First-principles data

- Y2MnNi3Ga4 in P-4m2: r2SCAN+SOC magnetic anisotropy energy 0.054 meV per magnetic atom
- GdVO4(110)/MgSiAs2(100) heterostructure: r2SCAN+rVV10 with HSE06 band edges (remark: 4f levels left out) valence offset (film less substrate) -3.86 eV, conduction offset (film less substrate) -1.16 eV